crystal  symmetry  functional  cell volume V [Å³]  number of atoms in the cell
hcp copper  P6_3/mmc  hybrid DFT (HSE06)  23.99  2